First-principles data

Formula  Symmetry  Method  Theoretical E_g [eV]  experimental value
MgTe  #136  HSE06  3.3  MgTe (phase not stated): band gap = 3.49 eV